Simulation summary

Q: What does MS2 give for SmRh2 (Fd-3m)?
A: The volume of the unit cell is 422.4 Å³, the number of formula units Z is 8 and the volume per atom is 17.60 Å³.

Q: What does r2SCAN meta-GGA give for Cr3AsN (I4/mcm)?
A: The volume of the unit cell is 238.0 Å³ and the number of atoms in the cell is 20.

Task: estimate the DFT-LDA result for Cd₃Hg₂MgSe₆ (#156).
Answer: volume of the unit cell 330.1 Å³, number of formula units Z 1 and volume per atom 27.51 Å³

Task: estimate the PET-MAD-S 1.6 (machine-learned potential) result for CuTe₂Y (#164).
Answer: volume of the unit cell (Z = 1) 104.0 Å³ and volume per atom 26.00 Å³

Q: What does DFT (PBEsol) give for CdHgZn2S4 (I-42m)?
A: The volume of the unit cell is 351.5 Å³ and the number of atoms in the cell is 16.

Task: estimate the r2SCAN meta-GGA result for Ti3Ru4Ga (R-3m).
Answer: volume of the unit cell (hexagonal axes, Z = 3) 339.4 Å³

Task: estimate the r²SCAN+U result for BeCoCr₄O₈ (#216).
Answer: volume of the unit cell 540.4 Å³, number of atoms in the cell 56 and volume per atom 9.650 Å³

Task: estimate the AM05 result for CoFeNi₂ (#166).
Answer: volume of the unit cell (hexagonal axes) 126.4 Å³ and number of atoms in the cell 12

Q: What does r2SCAN meta-GGA give for Mg2Pt3Sn2 (R3m)?
A: The volume of the unit cell (hexagonal axes, 21 atoms) is 387.9 Å³.

Task: estimate the vdW-DF-cx result for Al₂GaLi₃O₆ (#12).
Answer: volume of the unit cell 206.2 Å³ and number of formula units Z 2

Q: What does rVV10 give for H₂I₂OPb₂S (#8)?
A: The volume of the unit cell is 403.9 Å³, the number of formula units Z is 2 and the volume per atom is 25.24 Å³.

Task: estimate the DFT-LDA result for α-tin monosulfide.
Answer: volume of the unit cell (Z = 4) 181.1 Å³